DFT results

When Ba2Sr2Ga2TiTeO12 in R-3m is calculated with r2SCAN, the magnetic moment is 0.00 μB/formula unit.